DFT results

Q: What does r2SCAN+SOC give for Ti3Cu4Si2 (space group P-62m)?
A: The mean density of states in a window of roughly ±0.2 eV centred on E_F is 0.432 states/eV per atom.

Q: What does PBEsol give for ordered TiIn₀.₈Ga₀.₂ (space group P4/mmm) (+3% strain applied along the [110] axis)?
A: The mean density of states in a window of roughly ±0.2 eV centred on E_F is 0.832 states/eV per atom, the strain energy per atom is 5.578 meV per atom and the σ_uniaxial (tensile > 0) is 3.495 GPa.

Task: estimate the MN15-L result for Ta₃W₂Mo₃ (space group Pmmm) (under biaxial strain of +2% in the (001) plane, other dimensions fixed).
Answer: mean density of states in a window of roughly ±0.2 eV centred on E_F 0.517 states/eV per atom

Q: What does vdW-DF-C09 give for GaSb (space group R-3m)?
A: The mean density of states in a window of roughly ±0.2 eV centred on E_F is 0.038 states/eV per atom and the ΔE relative to the ZB phase is 75.25 meV per atom.

Task: estimate the PBEsol result for CoAu₄Cu₅ (space group P3m1).
Answer: mean density of states in a window of roughly ±0.2 eV centred on E_F 0.480 states/eV per atom, spin polarization around the Fermi energy -35.27 % and largest single-site spin moment (m_max) 1.773 μ_B

Task: estimate the r2SCAN result for Ba₂CoAuN (space group P4/mmm) (ε_biax = -1% in the (001) plane).
Answer: mean density of states in a window of roughly ±0.2 eV centred on E_F 0.438 states/eV per atom and avg. in-plane stress (+ = tension) -1.435 GPa

Task: estimate the PBEsol result for V3PtN (space group C2/m).
Answer: mean density of states in a window of roughly ±0.2 eV centred on E_F 0.834 states/eV per atom, G_VRH 117.0 GPa, modulus of elasticity (Hill average) 305.0 GPa, ν_H 0.303, polycrystalline longitudinal sound velocity 6.344 km s⁻¹ and aggregate shear-wave velocity V_S 3.373 km s⁻¹

Task: estimate the PBEsol result for Zr₂VC₃ (space group Immm).
Answer: mean density of states in a window of roughly ±0.2 eV centred on E_F 0.373 states/eV per atom, G_VRH 174.6 GPa, modulus of elasticity (Hill average) 425.8 GPa, free-carrier plasma energy averaged over all directions 4.290 eV, direction-averaged ρλ 12.54 10⁻¹⁶ Ω m² and ν_H 0.219